Calculated properties

| crystal | symmetry | case | theory | band gap of the r2SCAN run from which G0W0 starts [eV] |
|---|---|---|---|---|
| BaMgFe4O8 | P-31m, no. 162 | start: r²SCAN | DFT (r²SCAN) | 2.84 |